Al3AgCo in P3m1 by EAM (force field) => softest optical mode frequency at q = 0 (negative if unstable) 85.02 cm-1
NbTl3O4 in Imm2 by r²SCAN => atomic volume 21.4 Å3/atom
NiAs-type nickel antimonide, external pressure of 20 GPa by GGA-PBEsol => room-temperature resistivity 5.7 micro-ohm cm
Ga3Cu3SiSe8 in P-4 by r²SCAN => volumetric mass density 5.23 g cm⁻³, decomposition energy ΔEd (compound minus competing phases) 6 meV/atom, cohesive energy Ec 3.57 eV/atom
Mn2LiO3 in Immm, double counting: following, kelvin: 600 by PBEsol+DMFT at 600 K => magnetic-ion character at the poorer band edge in DMFT, set to 0 if gapless or if a wide band determines the gap 0.0 %, site-averaged persistent magnetic moment μ_Mn in DMFT 4.3 μB
10 µm zinc-blende AlGa3N4 layer doped at 1×10¹⁶ cm⁻³ by GGA-PBEsol => energy relative to the constituent binaries 11.9 meV/atom
NbZr2C3 in P-3m1 by r²SCAN => calculated band gap 0.00 eV
Au2NaK3As2 in C2/m by r2SCAN+rVV10 => E_form -0.56 eV/atom